Ag(111) on Ti-ended CaTiO3(010) (orthorhombic perovskite structure) by r2SCAN+rVV10 (remark: this method failed a lab check: a work of adhesion's change between two substrates) -> work of interfacial separation per unit area 0.85 J m-2, interfacial work of adhesion (bounded above by 2γ of the metal) 0.85 J m-2, contact angle 108 degrees
a-(HfO2)0.59(ZrO2)0.35(BaO)0.06 by r2SCAN+rVV10 (remark: a learned potential made the glass) -> average BEC of Ba 2.90 e, average BEC of Hf 4.96 e, average BEC of O -2.52 e, average BEC of Zr 5.06 e
CaSe8Y6 (Fm-3m) by r2SCAN+rVV10 -> λ_dip (reflectance) 560 nm, dip reflectivity R_dip 5 %
CsGdMnSe3 (Cmcm), at 600 K by r2SCAN+rVV10 -> median heat-carrier speed in the least thermally conductive direction 1.1 km/s, median relaxation time τ of the heat carriers in the most thermally resistive direction 7.9 ps
Ca2Ga5Ir3 (Ibam) by r2SCAN meta-GGA -> bandgap calculated with spin–orbit coupling (SOC) 0.00 eV
Y2MnFeSi2 (P-4m2) by r2SCAN meta-GGA -> net magnetic moment μ 0.00 Bohr magnetons per atom
ordered Hf1.5Zr0.5Pd (P4mm) by r2SCAN meta-GGA -> ρλ figure of merit along the worst transport axis 16.1 ×10⁻¹⁶ Ω m²
NNi6Zn2 (P4/mmm) by vdW-DF -> density of states N(E) averaged over approximately EF ± 0.2 eV 0.716 states/eV per atom